{"formula": "Ga₃InSb₄", "sg": "P-43m, cubic", "xc": "PBE+D3", "unit cell volume [Å³]": 246.3, "number of formula units Z": 1}
{"formula": "Y2TaNbO8", "sg": "C2", "xc": "SevenNet-0 (machine-learned potential)", "unit-cell volume (24 atoms) [Å³]": 305.0}
{"formula": "B₄Al₃NP₆", "sg": "R3m, rhombohedral", "xc": "r2SCAN", "cell volume V (hexagonal axes, 42 atoms) [Å³]": 584.5, "volume per atom [Å³]": 13.92}
{"formula": "CsGaTe₂", "sg": "P-1, triclinic", "xc": "PBEsol", "unit cell volume (Z = 2) [Å³]": 317.4, "volume per atom [Å³]": 39.67}
{"formula": "Cs3Rb2CuSb2", "sg": "R-3m", "xc": "PBEsol", "unit cell volume (hexagonal axes, 24 atoms) [Å³]": 967.9}
{"formula": "SrSnHf₂O₆", "sg": "R3, rhombohedral", "xc": "SCAN", "unit cell volume (hexagonal axes, Z = 3) [Å³]": 465.8}
{"formula": "Y3NTe3", "sg": "P-62m", "xc": "PET-OMat-S (machine-learned potential)", "unit-cell volume (7 atoms) [Å³]": 198.9}
{"formula": "CuGa₂Te₄", "sg": "Ama2, orthorhombic", "xc": "MACE-MPA-0 (machine-learned potential)", "unit cell volume (Z = 4) [Å³]": 850.1, "volume per atom [Å³]": 30.36}
{"formula": "TiAuZnSn", "sg": "Pmmm, orthorhombic", "xc": "r²SCAN+SOC", "conventional cell volume (Z = 1) [Å³]": 69.36, "volume per atom [Å³]": 17.34}
{"formula": "Sc6As2PSb3", "sg": "C2/m", "xc": "r2SCAN", "unit-cell volume (24 atoms) [Å³]": 540.6, "volume per atom [Å³]": 22.52}
{"formula": "Sc₂Ni₂Ga", "sg": "Immm, orthorhombic", "xc": "r2SCAN", "unit cell volume [Å³]": 157.5, "number of atoms in the cell": 10, "volume per atom [Å³]": 15.75}
{"formula": "La₇YGe₃Se₅", "sg": "R3m, rhombohedral", "xc": "PET-OMat-S (machine-learned potential)", "unit cell volume (hexagonal axes, 48 atoms) [Å³]": 1393}
{"formula": "Ca4Ga7AlO16", "sg": "Pm", "xc": "r2SCAN", "conventional cell volume [Å³]": 313.0, "number of formula units Z": 1}
{"formula": "m-lithium zirconium oxide", "xc": "PBE", "unit-cell volume [Å³]": 249.0, "number of atoms in the cell": 24, "volume per atom [Å³]": 10.38}
{"formula": "Be2Zn3Se2Te3", "sg": "R3m", "xc": "r2SCAN", "unit cell volume (hexagonal axes) [Å³]": 717.6, "number of atoms in the cell": 30}
{"formula": "La₂AgAuGa₄", "sg": "Amm2, orthorhombic", "xc": "HSE06", "conventional cell volume [Å³]": 340.1, "number of atoms in the cell": 16, "volume per atom [Å³]": 21.25}
{"formula": "cubic scandium(III) oxide", "xc": "r2SCAN", "unit cell volume (Z = 16) [Å³]": 951.2, "volume per atom [Å³]": 11.89}
{"formula": "Cd₅SeTe₄", "sg": "I4/mmm, tetragonal", "xc": "r2SCAN", "conventional cell volume [Å³]": 544.7, "number of atoms in the cell": 20, "volume per atom [Å³]": 27.24}
{"formula": "NaPdZn", "sg": "Pmmm, orthorhombic", "xc": "r2SCAN", "cell volume (Z = 25) [Å³]": 1630, "volume per atom [Å³]": 21.74}
{"formula": "BaLaIn", "sg": "P4/nmm, tetragonal", "xc": "r2SCAN", "cell volume [Å³]": 247.4, "number of atoms in the cell": 6}
{"formula": "TaZr4TiN6", "sg": "P4mm", "xc": "r2SCAN", "cell volume V [Å³]": 137.2, "number of atoms in the cell": 12}
{"formula": "La₂InAl₅", "sg": "Amm2, orthorhombic", "xc": "r2SCAN", "volume of the conventional unit cell [Å³]": 372.0, "number of formula units Z": 2}
{"formula": "Ta5VC6", "sg": "P-3m1", "xc": "PBE", "unit cell volume [Å³]": 130.7, "number of formula units Z": 1, "volume per atom [Å³]": 10.89}
{"formula": "La₂O(CN₂)₂", "sg": "C2/c, monoclinic", "xc": "r²SCAN+rVV10", "cell volume V (36 atoms) [Å³]": 494.3}
{"formula": "Sc₂Te₃ (scandium sesquitelluride)", "sg": "R-3c, rhombohedral", "xc": "PET-OMAD-S (machine-learned potential)", "unit cell volume (hexagonal axes) [Å³]": 878.6, "number of atoms in the cell": 30}
{"formula": "B4CO4", "sg": "I-4", "xc": "LDA", "unit cell volume [Å³]": 117.5, "number of formula units Z": 2, "volume per atom [Å³]": 6.527}
{"formula": "SnGe₂N₄", "sg": "P2₁/m, monoclinic", "xc": "r2SCAN", "cell volume V [Å³]": 191.9, "number of atoms in the cell": 14}
{"formula": "Ni₄W₃MoO₁₆", "sg": "C2, monoclinic", "xc": "PBE+U", "unit-cell volume [Å³]": 535.2, "number of formula units Z": 2}
{"formula": "LiCrVO4", "sg": "Imma", "xc": "r²SCAN+U", "unit cell volume [Å³]": 281.4, "number of formula units Z": 4, "volume per atom [Å³]": 10.05}
{"formula": "LiAgAsCl₆", "sg": "C2, monoclinic", "xc": "r²SCAN+SOC", "unit-cell volume (Z = 2) [Å³]": 468.4}
{"formula": "Al₄PAs₂Sb", "sg": "Pmm2, orthorhombic", "xc": "GFN1-xTB (tight binding)", "unit-cell volume [Å³]": 178.1, "number of atoms in the cell": 8}
{"formula": "CsCu4P3", "sg": "R-3m", "xc": "optB86b-vdW", "cell volume V (hexagonal axes) [Å³]": 445.2, "number of formula units Z": 3}